CaY₄Ge₃ [P-31m] was studied in DFT-r2SCAN, where its unit cell volume (16 atoms) equals 408.2 Å³.
Within DFT-r2SCAN, PdPt₅Ag₂ [P2/m] is found to have a unit cell volume of 124.7 Å³, a number of atoms in the cell of 8 and a volume per atom of 15.59 Å³.
Within DFT-PBEsol, GaAl2B2N5 [Imm2] is found to have a unit cell volume (20 atoms) of 172.5 Å³.
GaAlB₂As₄ [Amm2] was studied in DFT-PBEsol, where its unit cell volume equals 285.8 Å³ and its number of formula units Z equals 2.